Calculated properties

r²SCAN with spin–orbit coupling gives p-type transport in Bi₆MoO₁₂ (bismuth molybdenum oxide) (space group R3̄, rhombohedral) a Seebeck coefficient at 600 K (doping 1e+18 per cm³) of 660 μV/K, a Seebeck coefficient at 600 K (doping 1e+19 per cm³) of 463 μV/K, a Seebeck coefficient at 600 K (doping 1e+20 per cm³) of 272 μV/K and a Seebeck coefficient at 600 K (doping 1e+21 per cm³) of 110 μV/K.